{"formula": "AuMgNa4", "sg": "I422", "xc": "PET-OMAD-S (machine-learned potential)", "cell volume [Å³]": 331.3, "number of formula units Z": 2, "volume per atom [Å³]": 27.61}
{"formula": "Sc2O3 (scandium oxide)", "sg": "C2/m", "xc": "rigid-ion Morse (force field)", "conventional cell volume (20 atoms) [Å³]": 243.7, "volume per atom [Å³]": 12.19}
{"formula": "Bi4GeSe7", "sg": "P-3m1", "xc": "r²SCAN+rVV10", "unit cell volume [Å³]": 334.6, "number of atoms in the cell": 12, "volume per atom [Å³]": 27.88}
{"formula": "ZrCuSi2", "sg": "P4/nmm", "xc": "r²SCAN", "cell volume V (8 atoms) [Å³]": 123.7}